Calculations on monoclinic Lu2InSn3O6 (lutetium indium tin oxide) (space group No. 12) with HSEsol+SOC yield a volume of the unit cell (Z = 2) of 382.5 Å³. With r2SCAN, we obtain for orthorhombic Ba-Ca-Mg compound BaCa6Mg6 (space group No. 71) a volume of the unit cell (26 atoms) of 890.2 Å³ and a volume per atom of 34.24 Å³. Calculations on W3Mo (space group R-3m) with PBEsol yield a volume of the unit cell (hexagonal axes) of 187.6 Å³, a number of atoms in the cell of 12 and a volume per atom of 15.64 Å³. With rMS-RPBEl, we obtain for orthorhombic PbSi4C2Ge3 (space group No. 44) a volume of the unit cell of 362.8 Å³ and a number of formula units Z of 2. With PET-OMat-S (machine-learned potential), we obtain for monoclinic GeHf2SnSi2N8 (space group No. 6) a volume of the unit cell of 195.8 Å³, a number of formula units Z of 1 and a volume per atom of 13.98 Å³. With r2SCAN, we obtain for orthorhombic Al2Ga2Sb3P (space group No. 35) a volume of the unit cell (16 atoms) of 427.9 Å³ and a volume per atom of 26.74 Å³. With PBE, we obtain for orthorhombic In3As2Sb (space group No. 44) a volume of the unit cell (12 atoms) of 381.8 Å³ and a volume per atom of 31.81 Å³. Calculations on triclinic C34H26O4 (space group No. 2) with r2SCAN+rVV10 yield a volume of the unit cell of 581.1 Å³ and a number of atoms in the cell of 64. Calculations on tetragonal Zr-Ti-Ir-Cu compound Zr2Ti2IrCu (space group No. 123) with r2SCAN+SOC yield a volume of the unit cell of 103.6 Å³ and a number of atoms in the cell of 6. Calculations on monoclinic SnSSe (space group No. 8) with PET-OMat-S+D3(BJ) (machine-learned potential) yield a volume of the unit cell (Z = 10) of 728.2 Å³ and a volume per atom of 24.27 Å³. Calculations on CO2 (space group Pbcn) with SevenNet-0+D3(BJ) (machine-learned potential) yield a volume of the unit cell of 177.0 Å³, a number of atoms in the cell of 12 and a volume per atom of 14.75 Å³. With LDA, we obtain for orthorhombic YWO4 (yttrium tungsten oxide) (space group No. 65) a volume of the unit cell of 149.3 Å³ and a number of formula units Z of 2.